CsAg2F5 (C2/c, No. 15) by r2SCAN+rVV10 -> magnetic moment 0.00 μB/formula unit
orthorhombic antiperovskite Ca3AsN by r2SCAN -> magnetic moment 0.00 μB/formula unit